DFT results

According to r2SCAN meta-GGA, PdAu$_6$In$_2$ intermetallic (space group C2/m) has a Drude plasma frequency of 6.83 eV, an RMS Fermi velocity of 10.8 ×10⁵ m/s, a product of electrical resistivity ρ and carrier mean free path λ of 11.8 ×10⁻¹⁶ Ω m², a minimum plasma energy ħω_p of 6.17 eV, a maximum plasma frequency of 7.42 eV and a ρλ product along the best axis of 9.95 ×10⁻¹⁶ Ω m². According to r2SCAN meta-GGA, Ag4ZnIn (space group C2/m) has a Drude plasma frequency of 7.47 eV, an RMS Fermi velocity of 12.9 ×10⁵ m/s, a product of electrical resistivity ρ and carrier mean free path λ of 11.9 ×10⁻¹⁶ Ω m², a minimum plasma energy ħω_p of 6.88 eV, a maximum plasma frequency of 8.21 eV and a ρλ product along the best axis of 9.99 ×10⁻¹⁶ Ω m². According to r²SCAN+rVV10, Ba$_4$AgZn intermetallic (space group P4/mmm) has a Drude plasma frequency of 2.71 eV, an RMS Fermi velocity of 3.57 ×10⁵ m/s, a product of electrical resistivity ρ and carrier mean free path λ of 25.8 ×10⁻¹⁶ Ω m², a minimum plasma energy ħω_p of 1.90 eV, a maximum plasma frequency of 3.03 eV and a ρλ product along the best axis of 20.9 ×10⁻¹⁶ Ω m². According to r²SCAN+rVV10, La$_3$GeSe$_2$ (space group Immm) has a Drude plasma frequency of 3.38 eV, an RMS Fermi velocity of 6.18 ×10⁵ m/s, a product of electrical resistivity ρ and carrier mean free path λ of 27.3 ×10⁻¹⁶ Ω m², a minimum plasma energy ħω_p of 3.06 eV, a maximum plasma frequency of 3.61 eV and a ρλ product along the best axis of 24.9 ×10⁻¹⁶ Ω m². According to r2SCAN meta-GGA, Ca$_3$Al$_5$ intermetallic (space group Cmcm) has a Drude plasma frequency of 2.76 eV, an RMS Fermi velocity of 5.03 ×10⁵ m/s, a product of electrical resistivity ρ and carrier mean free path λ of 34.2 ×10⁻¹⁶ Ω m², a minimum plasma energy ħω_p of 1.79 eV, a maximum plasma frequency of 3.71 eV and a ρλ product along the best axis of 19.4 ×10⁻¹⁶ Ω m². According to r2SCAN meta-GGA, Ti$_2$P (titanium phosphide) (space group Pnma) has a Drude plasma frequency of 2.95 eV, an RMS Fermi velocity of 2.43 ×10⁵ m/s, a product of electrical resistivity ρ and carrier mean free path λ of 15.0 ×10⁻¹⁶ Ω m², a minimum plasma energy ħω_p of 2.44 eV, a maximum plasma frequency of 3.32 eV and a ρλ product along the best axis of 11.6 ×10⁻¹⁶ Ω m². According to r2SCAN meta-GGA, ScZrFeSi$_2$ (scandium zirconium iron silicide) (space group C2/m) has a Drude plasma frequency of 1.81 eV, an RMS Fermi velocity of 2.08 ×10⁵ m/s, a product of electrical resistivity ρ and carrier mean free path λ of 33.7 ×10⁻¹⁶ Ω m², a minimum plasma energy ħω_p of 1.61 eV, a maximum plasma frequency of 1.93 eV and a ρλ product along the best axis of 29.4 ×10⁻¹⁶ Ω m². According to r²SCAN+rVV10, Sr$_2$ScGeSe$_5$ (space group Cmc2$_1$) has a Drude plasma frequency of 1.94 eV, an RMS Fermi velocity of 7.87 ×10⁵ m/s, a product of electrical resistivity ρ and carrier mean free path λ of 105 ×10⁻¹⁶ Ω m², a minimum plasma energy ħω_p of 0.07 eV, a maximum plasma frequency of 3.34 eV and a ρλ product along the best axis of 35.4 ×10⁻¹⁶ Ω m². According to r2SCAN meta-GGA, MgRh3Zn2 (space group P4/mmm) has a Drude plasma frequency of 6.80 eV, an RMS Fermi velocity of 7.29 ×10⁵ m/s, a product of electrical resistivity ρ and carrier mean free path λ of 7.91 ×10⁻¹⁶ Ω m², a minimum plasma energy ħω_p of 6.28 eV, a maximum plasma frequency of 7.04 eV and a ρλ product along the best axis of 7.26 ×10⁻¹⁶ Ω m². At the r2SCAN meta-GGA level, BaGa$_2$Al intermetallic (space group Pnma) shows a Drude plasma frequency of 2.37 eV, an RMS Fermi velocity of 3.83 ×10⁵ m/s, a product of electrical resistivity ρ and carrier mean free path λ of 36.2 ×10⁻¹⁶ Ω m², a minimum plasma energy ħω_p of 1.58 eV, a maximum plasma frequency of 3.41 eV and a ρλ product along the best axis of 18.8 ×10⁻¹⁶ Ω m². At the r2SCAN meta-GGA level, YCu2S3 (space group C2/m) shows a Drude plasma frequency of 2.11 eV, an RMS Fermi velocity of 2.48 ×10⁵ m/s, a product of electrical resistivity ρ and carrier mean free path λ of 30.1 ×10⁻¹⁶ Ω m², a minimum plasma energy ħω_p of 1.59 eV, a maximum plasma frequency of 2.43 eV and a ρλ product along the best axis of 25.2 ×10⁻¹⁶ Ω m². At the r2SCAN meta-GGA level, GdMoC2 (space group Pnma) shows a Drude plasma frequency of 2.89 eV, an RMS Fermi velocity of 3.70 ×10⁵ m/s, a product of electrical resistivity ρ and carrier mean free path λ of 24.0 ×10⁻¹⁶ Ω m², a minimum plasma energy ħω_p of 2.50 eV, a maximum plasma frequency of 3.40 eV and a ρλ product along the best axis of 18.7 ×10⁻¹⁶ Ω m². At the r2SCAN meta-GGA level, AgInGa$_2$ intermetallic (space group P2$_1$/m) shows a Drude plasma frequency of 7.39 eV, an RMS Fermi velocity of 11.3 ×10⁵ m/s, a product of electrical resistivity ρ and carrier mean free path λ of 10.6 ×10⁻¹⁶ Ω m², a minimum plasma energy ħω_p of 6.80 eV, a maximum plasma frequency of 7.92 eV and a ρλ product along the best axis of 9.72 ×10⁻¹⁶ Ω m². According to r2SCAN meta-GGA, Ca$_3$LaPt$_8$ intermetallic (space group P3m1) has a Drude plasma frequency of 2.84 eV, an RMS Fermi velocity of 3.19 ×10⁵ m/s, a product of electrical resistivity ρ and carrier mean free path λ of 21.8 ×10⁻¹⁶ Ω m², a minimum plasma energy ħω_p of 2.06 eV, a maximum plasma frequency of 3.16 eV and a ρλ product along the best axis of 18.3 ×10⁻¹⁶ Ω m². According to r2SCAN meta-GGA, FeNi2Cu (space group Pmmm) has a Drude plasma frequency of 6.58 eV, an RMS Fermi velocity of 5.91 ×10⁵ m/s, a product of electrical resistivity ρ and carrier mean free path λ of 7.93 ×10⁻¹⁶ Ω m², a minimum plasma energy ħω_p of 5.83 eV, a maximum plasma frequency of 7.28 eV and a ρλ product along the best axis of 5.58 ×10⁻¹⁶ Ω m². At the r2SCAN meta-GGA level, Cs2AgCaF6 (space group P4/mmm) shows a Drude plasma frequency of 1.67 eV, an RMS Fermi velocity of 4.12 ×10⁵ m/s, a product of electrical resistivity ρ and carrier mean free path λ of 78.0 ×10⁻¹⁶ Ω m², a minimum plasma energy ħω_p of 0.02 eV, a maximum plasma frequency of 2.05 eV and a ρλ product along the best axis of 52.0 ×10⁻¹⁶ Ω m².